- Ba3Sr2Si2N6 (space group C2/c), at 600 K: r2SCAN phonon frequency below which 50% of the heat is carried 49 cm⁻¹, phonon frequency below which 90% of the heat is carried 317 cm⁻¹
- NiGaS₂ (space group I2₁2₁2₁), at 600 K: r2SCAN phonon frequency below which 50% of the heat is carried 54 cm⁻¹, phonon frequency below which 90% of the heat is carried 120 cm⁻¹